First-principles data

Within r2SCAN+rVV10, Sc2HCl3 (C2/m) is found to have a saturation magnetisation μ_0M_s of 0.097 T and a spin polarisation P(EF) of 99 %.
Ba2Pt3SbO12 (R-3m) was studied in r²SCAN, where its saturation magnetisation μ_0M_s equals 0.14 T and its spin polarisation P(EF) equals -99 %.
EuKO2 (P63/mmc) was studied in r²SCAN, where its saturation magnetisation μ_0M_s equals 1.04 T.
Within r²SCAN, Pt5Ni3 (P4/mmm) is found to have a saturation magnetisation μ_0M_s of 0.49 T and a spin polarisation P(EF) of -58 %.
Within r²SCAN, BaCrN3 (P21/m) is found to have a saturation magnetisation μ_0M_s of 0.16 T and a spin polarisation P(EF) of 100 %.
Np2NaCl8 (C2/m) was studied in r2SCAN+U, where its saturation magnetisation μ_0M_s equals 0.25 T.
Within r²SCAN, CuNi5 (Amm2) is found to have a saturation magnetisation μ_0M_s of 0.62 T and a spin polarisation P(EF) of -76 %.
Within r²SCAN, IrCo3Sc2 (R-3m) is found to have a saturation magnetisation μ_0M_s of 0.54 T and a spin polarisation P(EF) of -61 %.
Within r2SCAN+rVV10, U2AgCs2S6 (C2/m) is found to have a saturation magnetisation μ_0M_s of 0.10 T.
Within r²SCAN, UCr2Na3S6 (C2/m) is found to have a saturation magnetisation μ_0M_s of 0.44 T and a spin polarisation P(EF) of 100 %.
Within r²SCAN, Ce2AgO2S2 (P-3m1) is found to have a saturation magnetisation μ_0M_s of 0.077 T and a spin polarisation P(EF) of 100 %.
Within r²SCAN, Pt3Co (C2/m) is found to have a saturation magnetisation μ_0M_s of 0.60 T and a spin polarisation P(EF) of -32 %. As measured, Pt3Co (Pm-3m) has a saturation magnetisation of 0.377 T.
BePtPa (P63/mmc) was studied in r²SCAN, where its saturation magnetisation μ_0M_s equals 0.043 T and its spin polarisation P(EF) equals -7 %.
LiNpO6P (P-1) was studied in r²SCAN, where its saturation magnetisation μ_0M_s equals 0.097 T.
Within r2SCAN+U, UCs2Cl7 (C2/c) is found to have a saturation magnetisation μ_0M_s of 0.034 T.
Within r2SCAN+rVV10, TiMnSe4 (P2/m) is found to have a saturation magnetisation μ_0M_s of 0.27 T and a spin polarisation P(EF) of 76 %.